{"formula": "Pd2Ni2GeSi", "sg": "P4mm", "xc": "DFT-PBEsol", "unit cell volume [Å³]": 77.09, "number of formula units Z": 1}
{"formula": "ScBiO4", "sg": "Cmmm", "xc": "DFT-PBEsol", "unit cell volume [Å³]": 155.0, "number of formula units Z": 2}
{"formula": "strontium hydride fluoride", "sg": "P4/nmm", "xc": "DFT (r2SCAN)", "unit cell volume [Å³]": 95.64, "number of formula units Z": 2}
{"formula": "HfFeIrIn", "sg": "F-43m", "xc": "revTPSS", "unit cell volume [Å³]": 250.8, "number of atoms in the cell": 16}
{"formula": "Ag2CuPO4", "sg": "P2_1/c", "xc": "r²SCAN+rVV10", "unit cell volume (64 atoms) [Å³]": 789.1, "volume per atom [Å³]": 12.33}
{"formula": "BaPd(IO3)4", "sg": "P1", "xc": "DFT-PBE", "unit cell volume [Å³]": 326.5, "number of formula units Z": 1}
{"formula": "ScRu2CP", "sg": "Cmcm", "xc": "DFT (r2SCAN)", "unit cell volume (Z = 4) [Å³]": 275.7}
{"formula": "LuNi", "sg": "Pm-3m", "xc": "PET-OMat-S (machine-learned potential)", "unit cell volume [Å³]": 35.65, "number of formula units Z": 1, "volume per atom [Å³]": 17.82}
{"formula": "Sn3Ta2O6", "sg": "P6_3/mcm", "xc": "r²SCAN+rVV10", "unit cell volume (22 atoms) [Å³]": 365.4}
{"formula": "In4NP2Sb", "sg": "P-4m2", "xc": "TM", "unit cell volume [Å³]": 195.0, "number of atoms in the cell": 8, "volume per atom [Å³]": 24.38}
{"formula": "Ti3NO2", "sg": "P-3m1", "xc": "OFR2", "unit cell volume (Z = 1) [Å³]": 57.46}
{"formula": "calcium cyanamide", "sg": "R-3m", "xc": "DFT (r2SCAN)", "unit cell volume (hexagonal axes, 12 atoms) [Å³]": 174.7, "volume per atom [Å³]": 14.56}
{"formula": "YIr2B2", "sg": "Fddd", "xc": "DFT-PBEsol", "unit cell volume (Z = 8) [Å³]": 573.8, "volume per atom [Å³]": 14.34}
{"formula": "Y2Rh5GaB2", "sg": "P4/mbm", "xc": "DFT (r2SCAN)", "unit cell volume (20 atoms) [Å³]": 282.6}
{"formula": "FrCs3Br4", "sg": "Cmmm", "xc": "DFT (r2SCAN)", "unit cell volume (Z = 2) [Å³]": 796.2}
{"formula": "CaN6", "sg": "Fddd", "xc": "optPBE-vdW", "unit cell volume (56 atoms) [Å³]": 756.2, "volume per atom [Å³]": 13.50}
{"formula": "C18H13ClN2O", "sg": "P-1", "xc": "r²SCAN+rVV10", "unit cell volume (Z = 2) [Å³]": 688.8}
{"formula": "copper(III) fluoride", "sg": "P6_322", "xc": "HISS", "unit cell volume [Å³]": 86.24, "number of atoms in the cell": 8}
{"formula": "RbKLiAs", "sg": "P2_1/m", "xc": "hybrid DFT (HSE06)", "unit cell volume (Z = 2) [Å³]": 257.7, "volume per atom [Å³]": 32.21}
{"formula": "Co2O(AsO4)", "sg": "C2/c", "xc": "r²SCAN+U", "unit cell volume (32 atoms) [Å³]": 372.2}
{"formula": "LuCuS2", "sg": "P3m1", "xc": "DFT (r2SCAN)", "unit cell volume (Z = 1) [Å³]": 77.48}
{"formula": "Heusler LuNi2Sn", "sg": "Fm-3m", "xc": "DFT-PBE", "unit cell volume [Å³]": 263.4, "number of atoms in the cell": 16}
{"formula": "NaMg4Al", "sg": "P-6m2", "xc": "r²SCAN+rVV10", "unit cell volume [Å³]": 135.4, "number of atoms in the cell": 6}
{"formula": "MgCuSTe", "sg": "P4/mmm", "xc": "MS-B86bl", "unit cell volume (4 atoms) [Å³]": 80.00, "volume per atom [Å³]": 20.00}